Simulation summary

Cs7SiAs7S15 (P1) by r²SCAN+rVV10 => cell volume V (Z = 1) 930.0 Å³
BaSrPb intermetallic (F-43m) by DFT-r2SCAN => cell volume V (12 atoms) 569.9 Å³
CaCdAs (C2/m) by DFT-HSE06 => cell volume V (Z = 4) 311.9 Å³
molybdenum ruthenium phosphide (MoRuP) (P-62m) by DFT-r2SCAN => cell volume V (Z = 3) 121.9 Å³
zinc-blende SiGe (F-43m) by DFT-PBE => cell volume V (8 atoms) 175.6 Å³
Y4IrTe3 (Cmmm) by DFT-PBEsol => cell volume V 439.2 Å³, number of atoms in the cell 16
cesium potassium hydride (CsK3H4) (I4/mmm) by DFT-r2SCAN => cell volume V (16 atoms) 408.3 Å³, volume per atom 25.52 Å³
YMnPt intermetallic (P63/mmc) by DFT-r2SCAN => cell volume V 123.1 Å³, number of formula units Z 2
lithium beryllium indium selenide (LiBe2InSe4) (I-4) by DFT-HSE06 => cell volume V 334.9 Å³, number of formula units Z 2, volume per atom 20.93 Å³
Cd5STe4 (R3m) by DFT (LDA) => cell volume V (hexagonal axes) 948.5 Å³, number of atoms in the cell 30, volume per atom 31.62 Å³
lutetium yttrium bismuth oxide (Lu2YBiO6) (R3) by DFT-PBEsol => cell volume V (hexagonal axes) 428.2 Å³, number of formula units Z 3
vanadium molybdenum sulfide (VMoS4) (P-6m2) by PBE+D3(BJ) => cell volume V (6 atoms) 101.2 Å³
CdHgI4 (P-4m2) by PBE+D3(BJ) => cell volume V (6 atoms) 241.5 Å³
Ru4Pt3 intermetallic (Imm2) by PET-OMat-S (machine-learned potential) => cell volume V 203.5 Å³, number of atoms in the cell 14
sulvanite-type Cu3VTe4 (P-43m) by DFT-r2SCAN => cell volume V (8 atoms) 205.9 Å³
TaNbCo6 intermetallic (P4/mmm) by MACE-MPA-0 (machine-learned potential) => cell volume V (8 atoms) 97.44 Å³
Cu2Br3I (P-6m2) by SevenNet-0 (machine-learned potential) => cell volume V (6 atoms) 171.9 Å³
tin lead sulfide (SnPbS2) (P4/mmm) by PET-OMAD-S (machine-learned potential) => cell volume V (4 atoms) 98.76 Å³
barium palladium platinum germanide (Ba2PdPtGe6) (Amm2) by DFT-PBEsol => cell volume V (20 atoms) 422.6 Å³
AuSbP2O7 (C2) by DFT-PBEsol => cell volume V 296.2 Å³, number of formula units Z 2
lithium lutetium oxide (LiLuO2) (I41/amd) by DFT-r2SCAN => cell volume V 380.8 Å³, number of formula units Z 8
platinum aluminum oxide (Pt2AlO2) (P-3m1) by DFT-r2SCAN => cell volume V 57.70 Å³, number of formula units Z 1, volume per atom 11.54 Å³
yttrium scandium indium nitride (YSc3In2N6) (P2/m) by DFT-HSE06 => cell volume V (12 atoms) 147.0 Å³, volume per atom 12.25 Å³
strontium calcium hafnium oxide (SrCaHf2O6) (Pmn21) by DFT-r2SCAN => cell volume V 263.8 Å³, number of formula units Z 2, volume per atom 13.19 Å³
Y2Ru3Li intermetallic (R-3m) by DFT-r2SCAN => cell volume V (hexagonal axes, 18 atoms) 317.8 Å³
MgZnGa (F-43m) by DFT-r2SCAN => cell volume V (Z = 4) 225.1 Å³
WPt2 intermetallic (I4/mmm) by optB86b-vdW => cell volume V 93.52 Å³, number of atoms in the cell 6, volume per atom 15.59 Å³
FePd2Cu2 (C2/m) by DFT-r2SCAN => cell volume V (10 atoms) 131.4 Å³
MgCdSSe (P3m1) by DFT-PBE => cell volume V 105.6 Å³, number of formula units Z 1
Ga3AlP3Sb (R3m) by GFN1-xTB (tight binding) => cell volume V (hexagonal axes) 562.3 Å³, number of formula units Z 3
BaSrTi2O6 (R3m) by DFT-r2SCAN => cell volume V (hexagonal axes) 374.4 Å³, number of atoms in the cell 30
Ca5Se4Te (Immm) by DFT-HSE06 => cell volume V 549.4 Å³, number of formula units Z 2, volume per atom 27.47 Å³